{"formula": "delafossite CuCoO2", "sg": "R-3m, rhombohedral", "case": "at a temperature of 600 K", "xc": "r2SCAN+U", "phonon frequency below which 50% of the heat is carried [cm-1]": 152, "phonon frequency below which 90% of the heat is carried [cm-1]": 304}